Calculations on Sc3CrFe8 in R3m with DFT-r2SCAN yield an E_hull of 39 meV atom⁻¹, a cohesive energy per atom of 4.49 eV per atom, a DOS at EF of 0.79 per eV per atom, an unenhanced Sommerfeld coefficient γ of 22.2 mJ/(mol K²) and a volumetric mass density of 6.15 g/cm³.

With DFT-r2SCAN, we obtain for ordered Mo3Ge0.75Si0.25 in Pmmm an E_hull of 0.0 meV atom⁻¹, a cohesive energy per atom of 5.44 eV per atom, a DOS at EF of 0.47 per eV per atom, an unenhanced Sommerfeld coefficient γ of 4.44 mJ/(mol K²) and a volumetric mass density of 9.73 g/cm³.

With DFT-r2SCAN, we obtain for MnRhIr3 in Cm an E_hull of 20 meV atom⁻¹, a cohesive energy per atom of 6.20 eV per atom, a DOS at EF of 0.84 per eV per atom, an unenhanced Sommerfeld coefficient γ of 9.85 mJ/(mol K²), a volumetric mass density of 17.49 g/cm³ and a formation energy with SOC of -0.195 eV per atom.

Calculations on Th2Zn17-type Dy2Zn17 with DFT-r2SCAN yield an E_hull of 0.0 meV atom⁻¹, a DOS at EF of 0.21 per eV per atom, an unenhanced Sommerfeld coefficient γ of 9.3 mJ/(mol K²) and a volumetric mass density of 8.16 g/cm³.